Calculated properties

Ti<sub>3</sub>Te<sub>2</sub>O<sub>12</sub> (P321), missing oxygen atom (v<sub>O</sub>)
functional: the study of a defect in HSE06 (with r²SCAN's lattice and size correction)
defect's donor level by HSE06, below the conduction-band bottom: 1.59 eV

alpha-YPS, substitutional fluorine impurity at the oxygen site (F<sub>O</sub>)
functional: the study of a defect in HSE06 (with r²SCAN's lattice and size correction)
defect's donor level by HSE06, below the conduction-band bottom: 2.03 eV
defect's acceptor level by HSE06, above the valence-band top: 4.52 eV
defect's deepest level by HSE06, from the nearer band edge: 2.03 eV